Calculated properties

CsCdH [#63]
functional: r²SCAN+rVV10
cell volume: 344.2 Å³
number of atoms in the cell: 12

LuSc2Hf6 [#160]
functional: r²SCAN
cell volume (hexagonal axes, 27 atoms): 633.7 Å³
volume per atom: 23.47 Å³